Simulation summary

crystal, symmetry, case, method, remark, result
K2CuBr3, Pnma, -, HSE06 hybrid DFT, -, calculated electronic band gap 3.5 eV
InAs3O9, Cc, -, r2SCAN meta-GGA, -, V_zz(In) 2.92 ×10²¹ V/m²; η of the EFG at In 0.60; modulus of the indium nuclear quadrupole coupling e²Qq/h 54.4 MHz; max. NQR freq. (In) 8.80 MHz
Li8Bi2PdO10, C2/m, "(010) surface, ending in Li8Bi2PdO10 over Li8Bi2PdO10, from the bulk band edges", r2SCAN meta-GGA, -, E_vac − E_VBM 5.3 eV
(10-14)-oriented Ba6Ga5N surface, R-3c, -, r2SCAN meta-GGA, "on (10−14), N next to Ba, H to Ba and Ga", "NH3 dissociation barrier relative to the adsorbed molecule at the r2SCAN level 0.65 eV; adsorption energy ΔE_ads of NH3 dissociated into neighboring fragments, calculated with r2SCAN -1.34 eV; r2SCAN transition-state energy for NH3 dissociation -0.008 eV"